Rb2ReS4 [No. 62]; r²SCAN+rVV10; minimum rhenium–sulfur bond distance d_min: 2.17 Å; minimum rubidium–sulfur bond distance d_min: 3.26 Å
CaPd7Ge2 [No. 139]; r2SCAN; minimum palladium–germanium bond distance d_min: 2.46 Å; minimum calcium–palladium bond distance d_min: 2.87 Å
Ba3InSb3 [Cmce]; r²SCAN+rVV10; minimum indium–antimony bond distance d_min: 2.85 Å; minimum barium–indium bond distance d_min: 3.45 Å; minimum barium–antimony bond distance d_min: 3.52 Å
Sr3PdZn2 [Pnma]; r2SCAN; minimum palladium–zinc bond distance d_min: 2.61 Å; minimum strontium–palladium bond distance d_min: 3.17 Å